First-principles data

Crystal, Space group, Method, Result
NbVO5, Pmn21, PET-MAD-S 1.6+D3(BJ) (machine-learned potential), cell volume 182.6 Å³; number of atoms in the cell 14; volume per atom 13.04 Å³
Li4TaO5, "I4/m, tetragonal", r2SCAN, unit cell volume (20 atoms) 180.4 Å³
Zr6IrGa2, P-62m, r2SCAN, unit-cell volume 184.5 Å³; number of formula units Z 1
CdZn2S3, P3m1, SevenNet-l3i5 (machine-learned potential), unit-cell volume 132.6 Å³; number of formula units Z 1
Li2SrCaH6, Fm-3m, r²SCAN+rVV10, cell volume V 404.8 Å³; number of atoms in the cell 40
LaW4O12, "Im-3m, cubic", r2SCAN, unit cell volume 458.3 Å³; number of formula units Z 2; volume per atom 13.48 Å³
Gd3InO, "P-4m2, tetragonal", r2SCAN, cell volume V (Z = 1) 113.0 Å³
InGaAl2Te6, "P1, triclinic", HSE06, conventional cell volume 336.3 Å³; number of atoms in the cell 10
α-trimagnesium dibismuthide, "P-3m1, trigonal", AM05, cell volume V 138.6 Å³; number of formula units Z 1; volume per atom 27.72 Å³
AlInGa2Sb4, "P-42m, tetragonal", PET-OMAD-S (machine-learned potential), volume of the conventional unit cell 240.9 Å³; number of atoms in the cell 8; volume per atom 30.12 Å³
Cs2NaRhCl6, Fm-3m, TM, unit cell volume (40 atoms) 1054 Å³
Ge5C, "P-3m1, trigonal", r2SCAN, unit cell volume 229.7 Å³; number of formula units Z 2; volume per atom 19.15 Å³
Sr2CaCu3O6, "C2/m, monoclinic", GAM, unit cell volume (Z = 2) 327.3 Å³; volume per atom 13.64 Å³
ScZr3Mo8, "R3m, rhombohedral", r2SCAN, volume of the unit cell (hexagonal axes) 654.5 Å³; number of atoms in the cell 36
β-tritin tetranitride, -, MACE-MPA-0+D3(BJ) (machine-learned potential), volume of the unit cell (Z = 2) 235.0 Å³
cesium orthotitanate (Cs4TiO4), "P-42_1c, tetragonal", r²SCAN+U, volume of the conventional unit cell (18 atoms) 463.7 Å³
TaCo2Al3, "P4/mmm, tetragonal", SCAN, unit cell volume 76.84 Å³; number of atoms in the cell 6; volume per atom 12.81 Å³
Ti2WNiSi4, Pm, MACE-MPA-0 (machine-learned potential), unit cell volume (Z = 1) 109.8 Å³
MnP-type vanadium monoarsenide, "Pnma, orthorhombic", PBEsol, cell volume V 117.6 Å³; number of formula units Z 4
Ca8La, "I4/mmm, tetragonal", r2SCAN, unit cell volume (Z = 2) 771.7 Å³; volume per atom 42.87 Å³
B2PAs, "P-4m2, tetragonal", PBEsol, unit cell volume 50.05 Å³; number of formula units Z 1
Li3Cd, Fm-3m, PBE+D3, unit-cell volume (Z = 4) 279.0 Å³
TaPt2Ga, "Fm-3m, cubic", LDA, unit-cell volume 247.0 Å³; number of formula units Z 4
In3Al2As2P3, "Imm2, orthorhombic", r2SCAN, cell volume V 490.3 Å³; number of atoms in the cell 20; volume per atom 24.51 Å³